Task: estimate the optB88-vdW result for MgP2O6 in C2/m.
Answer: volume of the unit cell 201.5 Å³ and number of formula units Z 2

Task: estimate the r²SCAN result for Cs2TiS3 in Cmcm.
Answer: unit-cell volume (Z = 4) 756.0 Å³

Task: estimate the r²SCAN result for ScRh3H3 in R3m.
Answer: unit cell volume (hexagonal axes) 210.4 Å³ and number of formula units Z 3

Q: What does r²SCAN+rVV10 give for La6YTe8 in Fm-3m?
A: The cell volume is 2122 Å³ and the number of formula units Z is 4.